DFT results

1. Fr2NiI5 [No. 107]: hybrid DFT (HSE06) computed min. direct gap 0.55 eV
2. MnSb4S7 [No. 12]: r2SCAN+rVV10 energy above the convex hull 21 meV atom⁻¹, atomisation energy per atom 3.44 eV/atom, ρ 4.49 g cm⁻³, formation energy with SOC -0.420 eV/atom
3. CmSb5O12 [No. 166]: DFT (r2SCAN) effective valence band density of states (300 K) 5.9e+20 per cm³, separation of the two highest valence bands in the VBM spin channel 0.00 eV, energy spacing ΔE between the α- and β-spin valence-band tops 0.10 eV
4. Ni2PtSi [No. 123]: DFT (r2SCAN) spectral reflectance R(λ) at 450 nm 62 %, spectral reflectance R(λ) at 550 nm 65 %, spectral reflectance R(λ) at 633 nm 68 %, spectral reflectance R(λ) at 650 nm 68 %
5. Cs3Rb2OsO6 [C2/m], 189Os Mössbauer spectrum: DFT (r2SCAN) isomer shift δ at the Os site referred to the iridium-189 source -1.64 mm/s
6. hafnon (HfSiO4), Si_{Hf}–B_{Si} complex: hybrid DFT (HSE06) (remark: the host may rearrange around B_Si–Si_Hf(+2)) Eb (> 0 is attractive) for B_{Si}^+1 + Si_{Hf}^+1 → (B_{Si}–Si_{Hf})^+2 1.19 eV
7. K3TmF6 [No. 14]: DFT (r2SCAN) (remark: 4f levels left out) energy above the convex hull 15 meV atom⁻¹, ρ 3.67 g cm⁻³
8. BaAg4Se3 [No. 63]: DFT (r2SCAN) electron DOS mass mde 0.20 m_0, effective density of states in the conduction band at 300 K 2.3e+18 per cm³, energy offset of the second conduction band from the first 1.02 eV, hole effective mass 0.35 m_0, valence-band density-of-states effective mass 0.60 m_0, effective valence band density of states (300 K) 1.2e+19 per cm³
9. CdAl4As4Se [R3m]: DD-RSH-CAM with spin-orbit coupling computed excess of the smallest direct bandgap over the fundamental bandgap at the DD-RSH-CAM level 0.21 eV
10. Sr3Ca2YTe6 [C2/m]: r2SCAN+rVV10 mean Bader effective charge QB of Sr 1.44 e, mean Bader effective charge QB of Ca 1.46 e, mean Bader effective charge QB of Y 1.77 e, mean Bader effective charge QB of Te -1.50 e
11. TaB [Cmcm], Hf substituting for Ta, 1 in 14: optB86b-vdW density of electronic states g(E) within roughly 0.4 eV on either side of the Fermi level 0.195 states/eV per atom
12. α-SrTa2O6(001) on tetragonal ZnGeAs2(110): r2SCAN+rVV10 work per unit area to separate the interface into two free surfaces 0.646 J/m², minimum atom–atom distance between film and substrate 1.91 Å, interfacial dipole energy -1.12 eV
13. Zr8W [No. 139]: DFT (PBEsol) bulk elastic modulus 98 GPa
14. TiIn2 [No. 141], (114) face: DFT (r2SCAN) γ_surf 0.85 J/m²
15. Sr3PbCl8 [I4/mmm]: r2SCAN+rVV10 mean Sr Bader volume 18.6 Å^3, mean Pb Bader volume 23.3 Å^3, mean Cl Bader volume 31.1 Å^3
16. MoZn [I4/mmm]: DFT (r2SCAN) bulk elastic modulus 177 GPa